formula	theory	remark	result
Fd-3m ZnAl2O4(100) on C2/m Al2O3(100)	r²SCAN+rVV10	-	work per unit area to separate the interface into two free surfaces 1.33 J/m²; shortest nearest-neighbor distance across the interface 1.80 Å; interface dipole potential -0.91 eV
barium peroxide (110) [I4/mmm]/Sr4As2O(110) [I4/mmm] interface	r²SCAN+rVV10	-	work per unit area to separate the interface into two free surfaces 0.92 J/m²; shortest nearest-neighbor distance across the interface 2.37 Å; interface dipole potential -0.87 eV
wolframite-structured magnesium tungstate (010)/platinum(001) interface	r²SCAN+rVV10	this method failed a lab check: a work of adhesion's change between two substrates	reversible work per unit area to separate the interface into two free surfaces 0.75 J/m²; effective work of adhesion min(W_sep, 2γ_metal) 0.75 J/m²; Young contact angle θY 134 deg
lanthanum monoselenide (100) [Fm-3m]/NbGa3(001) [I4/mmm] interface	r²SCAN+rVV10	-	work per unit area to separate the interface into two free surfaces 1.70 J/m²; shortest nearest-neighbor distance across the interface 3.02 Å; contact potential difference V_CPD -2.26 eV
Pnma ZrPtGe(001) on Pm-3m TmIn3(100)	r²SCAN+rVV10	-	work per unit area to separate the interface into two free surfaces 2.66 J/m²; shortest nearest-neighbor distance across the interface 2.68 Å; contact potential difference V_CPD 0.905 eV
Ru2B3(10-11) [P6_3/mmc]/lanthanum monoselenide (100) [Fm-3m] interface, lattice match 2	r²SCAN+rVV10	-	work per unit area to separate the interface into two free surfaces 2.48 J/m²; shortest nearest-neighbor distance across the interface 2.46 Å; contact potential difference V_CPD 2.60 eV
zinc(0001) [P6_3/mmc]/tantalum(111) [Im-3m] interface	r²SCAN+rVV10	-	work per unit area to separate the interface into two free surfaces 3.23 J/m²; shortest nearest-neighbor distance across the interface 2.60 Å; contact potential difference V_CPD 0.502 eV
TiRe(100) [Pm-3m]/palladium diarsenide (100) [Pa-3] interface	r²SCAN+rVV10	-	work per unit area to separate the interface into two free surfaces 3.77 J/m²; shortest nearest-neighbor distance across the interface 2.40 Å; contact potential difference V_CPD -0.42 eV
HZO(001) [P2_1] [ferroelectric hafnia (100)]/hafnium trisulfide (001) [P2_1/m] interface	r²SCAN+rVV10	-	work per unit area to separate the interface into two free surfaces 0.354 J/m²; shortest nearest-neighbor distance across the interface 3.04 Å; interface dipole potential 0.297 eV
Pmmn Cu3Sn(100) on P-3m1 ZrS2(0001)	r²SCAN+rVV10	this method failed a lab check: work of separation	work per unit area to separate the interface into two free surfaces 0.45 J/m²
LuPd(100) [Pm-3m]/copper diselenide (010) [Pnnm] interface	r²SCAN+rVV10	-	work per unit area to separate the interface into two free surfaces 4.16 J/m²; shortest nearest-neighbor distance across the interface 2.55 Å; contact potential difference V_CPD -1.46 eV
Pm-3m Ti3AlN(110) on R-3m RbNdS2(10-14)	r²SCAN+rVV10	this method failed a lab check: work of separation	work per unit area to separate the interface into two free surfaces 1.90 J/m²
copper(I) chloride (110) [F-43m]/magnesium germanide (110) [Fm-3m] interface	r²SCAN+rVV10	-	work per unit area to separate the interface into two free surfaces 1.19 J/m²; shortest nearest-neighbor distance across the interface 2.32 Å; interface dipole potential 0.03 eV
palladium(100) [Fm-3m]/silver thioarsenite (11-20) [R3c] interface	r²SCAN+rVV10	this method failed a lab check: work of separation	work per unit area to separate the interface into two free surfaces 2.17 J/m²
rubidium iodate (11-20) [R3m]/strontium titanate (110) [Pm-3m] interface	r²SCAN+rVV10	-	work per unit area to separate the interface into two free surfaces 0.705 J/m²; shortest nearest-neighbor distance across the interface 2.11 Å; interface dipole potential -0.438 eV
V-terminated 211 MAX-structured vanadium aluminum carbide (0001)/silver(001) interface	r²SCAN+rVV10	-	reversible work per unit area to separate the interface into two free surfaces 3.14 J/m²; effective work of adhesion min(W_sep, 2γ_metal) 2.59 J/m²; Young contact angle θY 0 deg; film–substrate separation 2.31 Å
molybdenum disilicide-structured tungsten disilicide (101)/CuAu(101) interface	r²SCAN+rVV10	-	reversible work per unit area to separate the interface into two free surfaces 2.88 J/m²; effective work of adhesion min(W_sep, 2γ_metal) 2.81 J/m²; Young contact angle θY 0 deg; film–substrate separation 1.81 Å
TiW(100) [Fd-3m] [bcc (100)]/tantalum nitride (10-10) [P-6m2] interface	r²SCAN+rVV10	-	work per unit area to separate the interface into two free surfaces 3.37 J/m²; shortest nearest-neighbor distance across the interface 1.92 Å; contact potential difference V_CPD -1.70 eV
GST(0001) [P-3m1]/indium nitride (0001)A [P6_3mc] interface	r²SCAN+rVV10	-	work per unit area to separate the interface into two free surfaces 1.00 J/m²; shortest nearest-neighbor distance across the interface 2.03 Å; interface dipole potential 0.14 eV
cubic perovskite-structured potassium tantalate (110)/antimony(0001) interface	r²SCAN+rVV10	this method failed a lab check: a work of adhesion's change between two substrates	reversible work per unit area to separate the interface into two free surfaces 0.30 J/m²; effective work of adhesion min(W_sep, 2γ_metal) 0.30 J/m²; Young contact angle θY 90 deg
Pm-3m ThRh3(110) on F-43m TiNiSn(110)	r²SCAN+rVV10	this method failed a lab check: work of separation	work per unit area to separate the interface into two free surfaces 4.26 J/m²
MgAu(110) [Pm-3m]/Co2MnSi(110) [Fm-3m] interface	r²SCAN+rVV10	-	work per unit area to separate the interface into two free surfaces 2.61 J/m²; shortest nearest-neighbor distance across the interface 2.66 Å; contact potential difference V_CPD -0.589 eV
tantalum diantimonide (10-1) [C2/m]/beryllium sulfide (110) [F-43m] interface	r²SCAN+rVV10	this method failed a lab check: work of separation	work per unit area to separate the interface into two free surfaces 0.22 J/m²
zinc orthostannate (101) [Imma] [spinel (111)]/potassium antimonide (10-10) [P6_3/mmc] interface	r²SCAN+rVV10	-	work per unit area to separate the interface into two free surfaces 1.32 J/m²; shortest nearest-neighbor distance across the interface 2.49 Å; interface dipole potential 1.67 eV
molybdenum(110) [Im-3m]/copper niobium sulfide (110) [P-43m] interface	r²SCAN+rVV10	this method failed a lab check: work of separation	work per unit area to separate the interface into two free surfaces 2.34 J/m²
Pd4Se(100) [P-42_1c]/Ti3Ge(101) [I-4] interface	r²SCAN+rVV10	-	work per unit area to separate the interface into two free surfaces 4.73 J/m²; shortest nearest-neighbor distance across the interface 2.43 Å; contact potential difference V_CPD 1.13 eV
hafnium oxide (111) [Fm-3m]/indium antimonide (111)A [F-43m] interface	r²SCAN+rVV10	-	work per unit area to separate the interface into two free surfaces 0.37 J/m²; shortest nearest-neighbor distance across the interface 2.81 Å
MgSe2(100) [Pa-3]/BiCuS2(001) [Pnma] interface	r²SCAN+rVV10	-	work per unit area to separate the interface into two free surfaces 0.419 J/m²; shortest nearest-neighbor distance across the interface 2.40 Å; interface dipole potential -0.285 eV
yttrium orthosilicate (11-1) [C2/c]/SrCaGe(001) [Pnma] interface	r²SCAN+rVV10	-	work per unit area to separate the interface into two free surfaces 1.28 J/m²; shortest nearest-neighbor distance across the interface 2.19 Å; interface dipole potential -0.991 eV
rock salt-structured zirconium nitride (110)/sodium(110) interface	r²SCAN+rVV10	-	reversible work per unit area to separate the interface into two free surfaces 1.43 J/m²; effective work of adhesion min(W_sep, 2γ_metal) 0.526 J/m²; Young contact angle θY 0 deg; film–substrate separation 2.14 Å
Al5C3N(0001) [P6_3/mmc]/AlInP2(112) [P-4m2] [zincblende (110)] interface	r²SCAN+rVV10	-	work per unit area to separate the interface into two free surfaces 0.552 J/m²; shortest nearest-neighbor distance across the interface 2.13 Å; interface dipole potential -1.04 eV
YPt3(100) [Pm-3m]/VRh3(100) [Pm-3m] interface	r²SCAN+rVV10	-	work per unit area to separate the interface into two free surfaces 5.22 J/m²; shortest nearest-neighbor distance across the interface 2.61 Å; contact potential difference V_CPD 0.07 eV